With r2SCAN meta-GGA, we obtain for orthorhombic B4 Mn1 [Pnnm] (remark: without LO-TO splitting) a top optical phonon of 971 cm-1.
Calculations on orthorhombic Cd1 Li1 Sr3 [Cmcm] with r2SCAN meta-GGA yield a permittivity at 633 nm (ε1) of -6.1 and a permittivity at 633 nm (ε2) of 4.4.
With r2SCAN meta-GGA, we obtain for tetragonal Bi2 Cl1 Lu1 O4 [P4/mmm] a mean Bader charge (Lu) of 2.27 e, a mean Bader charge (Bi) of 1.89 e, a mean Bader charge (O) of -1.32 e and a mean Bader charge (Cl) of -0.78 e.
With PBEsol+DMFT at 600 K with a fixed double counting, paramagnetic, we obtain for orthorhombic Al5 Fe6 Ga1 [Cmmm] a paramagnet's gap by DMFT of 0.0 eV, a largest instantaneous local moment along one axis by DMFT of 2.17 μB and a paramagnet's largest lasting local moment along one axis by DMFT of 1.59 μB.
With r2SCAN+rVV10, we obtain for RuMo2Te4 [P1] an elastic constant (C24) of 3.5 GPa, an elastic constant (C25) of 1.1 GPa, an elastic constant (C26) of -9.2 GPa, an elastic constant (C34) of -6.4 GPa, an elastic constant (C35) of -1.4 GPa and an elastic constant (C36) of 1.7 GPa.
Calculations on cubic GaSb(110) covered by α-Bi$_2$Ti$_4$O$_{11}$(201) with r2SCAN+rVV10 yield a work of separation of 0.541 J/m² and a shortest distance across of 1.86 Å.
Calculations on orthorhombic Br8 Cr1 Li5 [Cmmm] with r2SCAN+U yield a highest phonon frequency of 338 cm-1, a mean phonon frequency of 153 cm-1, a Debye temperature of the mean phonon frequency of 293 K, a widest phonon gap of 23 cm-1, a zero point energy of 28.4 meV/atom and an isochoric specific heat at 298 K of 0.455 J/(g K).
Calculations on a Sr antisite on the Mg site in orthorhombic Mg1 Sb2 Sr2 [Cmc2$_1$] (at the allowed chemical potentials that minimize its formation energy) with r2SCAN+rVV10 with HSE06 band edges yield a formation energy with Fermi level in mid gap of 0.84 eV.
Calculations on the (201) surface of Si3N4 [Pnma] with r2SCAN meta-GGA (remark: may be polar) yield a surface energy of 2.26 J/m2. Experiment gives Si3N4 (phase not stated) a mean surface energy of 1.8 J/m² (clean powder surface).
Calculations on monoclinic In6 Ni1 Rh5 [P2/m] with r2SCAN meta-GGA yield an interband ε2 (3 eV) of 9.2 and an interband ε2 (5 eV) of 10.
Calculations on warwickite MgGaO(BO$_3$) (at T = 600 K) with r2SCAN meta-GGA yield a lattice thermal conductivity within one 100 nm grain (a) of 2.6 W/(m K), a lattice thermal conductivity within one 100 nm grain (b) of 4.4 W/(m K) and a lattice thermal conductivity within one 100 nm grain (c) of 3.0 W/(m K).
Calculations on hexagonal Cu5 Gd1 [P6/mmm] with r2SCAN meta-GGA yield a net moment of 1.24 μB/atom.
Calculations on tetragonal In3 Zr1(0 0 1) surface [I4/mmm] (outermost layer 2 In, subsurface In) with r2SCAN meta-GGA yield a work function of 4.20 eV.
With DFT (PBEsol), we obtain for moganite (SiO$_2$) a hole mass (harmonic mean over directions) of 2.917 m_e.
Calculations on Fr4Na4Te3Se [I4mm] with DFT (PBEsol) yield a hole mass (harmonic mean over directions) of 0.838 m_e, a shear modulus (Hill average) of 7.91 GPa, a Young's modulus (Hill average) of 20.49 GPa, a highest zone-centre vibration of the computed cell of 184.1 cm⁻¹, an energy of mixing from FrNaTe and FrNaSe in the P4/nmm structure of 6.631 meV/atom and a Poisson's ratio (Hill average) of 0.295.
With PET-OMat-S (machine-learned potential), we obtain for rhombohedral Cd1 Hg3 Mg1 Se5 [R3m] a lowest optical phonon at the zone centre (negative if imaginary) of 18.62 cm⁻¹, a mean lattice thermal conductivity at 300 K of 1.298 W/(m K), a lattice thermal conductivity across the c axis at 300 K of 1.458 W/(m K), a lattice thermal conductivity along the c axis at 300 K of 0.979 W/(m K) and a mean lattice thermal conductivity at 300 K with a single isotope of each element of 1.311 W/(m K).
Calculations on tetragonal C1 Cu1 La2 Rh1 [P4/mmm] (lattice parameters set to La$_2$RhAuC values) with HSE12+SOC yield a theoretical band gap of 0.00 eV.
Calculations on monoclinic Ir1 La4 Rh1 Se2 [P2/m] with r2SCAN+rVV10 yield an interband ε2 (0.5 eV) of 5.4, an interband ε2 (0.75 eV) of 6.6, an interband ε2 (1 eV) of 7.7, an interband ε2 (1.25 eV) of 3.7, an interband ε2 (1.5 eV) of 8.2 and an interband ε2 (2 eV) of 8.1.
With r2SCAN meta-GGA, we obtain for orthorhombic Ir1 Ti5 [Cmmm] an elastic constant (C44) of 36.7 GPa, an elastic constant (C55) of 43.6 GPa and an elastic constant (C66) of 70.5 GPa.
Calculations on hexagonal C6 Co1 Er1 N6 [P6$_3$/mmc] with r2SCAN meta-GGA yield a mean phonon frequency (Er) of 138 cm-1, a mean phonon frequency (Co) of 359 cm-1, a mean phonon frequency (C) of 747 cm-1 and a mean phonon frequency (N) of 550 cm-1.
Calculations on tetragonal Ca3 Ga2 O6 [I4/mmm] with LAK yield a mean electron mass of 0.40 m_e.
Calculations on the (01-2) surface of ZnVO3 [P-1] (ending in 2 O over ZnV, 2 O and VO2) with r2SCAN meta-GGA yield a moment within spheres of topmost atoms (V) of 0.75 μB.
Calculations on a Si-site vacancy in hexagonal Ba1 Hf1 O9 Si3 [P-6c2] (at the allowed chemical potentials that minimize its formation energy) with r2SCAN with HSE06 band edges yield a formation energy with Fermi level at valence band top (charge +2) of 3.58 eV, a formation energy with Fermi level at valence band top (charge +1) of 4.75 eV, a formation energy with Fermi level at valence band top (charge 0) of 6.23 eV, a formation energy with Fermi level at valence band top (charge -1) of 8.86 eV, a formation energy with Fermi level at valence band top (charge -2) of 11.85 eV and a formation energy with Fermi level at valence band top (charge -3) of 15.29 eV.
Calculations on Mg3(BO3)2 [Pnnm] with r2SCAN meta-GGA yield a rms displacement along one axis at 0 K (Mg) of 0.050 Å, a rms displacement along one axis at 0 K (B) of 0.051 Å and a rms displacement along one axis at 0 K (O) of 0.052 Å.